DFT results

Task: estimate the r²SCAN+rVV10 shifted to the HSE06 gap result for C₇H₆CuIN₄ (space group P-1, no. 2).
Answer: RI at 589 nm (vibration direction 34° from b) 1.83, principal refractive index at 589 nm (21° from a) 2.09 and n (λ = 589 nm, E at 49° to c) 2.28

Task: estimate the LDA result for the neutral Bᵢ defect in CaIn₃ (space group P6₃/mmc, no. 194) (Ca-rich case, periodic cell with 24 atoms) (remark: doubtful: it includes the strain energy of another functional's geometry).
Answer: ΔE_f 1.87 eV

Task: estimate the r2SCAN result for CsKBi2O4 (space group C2).
Answer: energy above the hull (EAH) 28 meV atom⁻¹, cohesive energy per atom 3.63 eV/atom, D_calc 6.07 g/cm^3 and spin-orbit-corrected formation energy per atom -1.359 eV/atom

Q: What does r2SCAN give for Ba3Al2Sn3 (space group Cmcm)?
A: The real part of the dielectric function at 633 nm is 11 and the absorptive part ε_2 of the complex permittivity for 633 nm light is 19.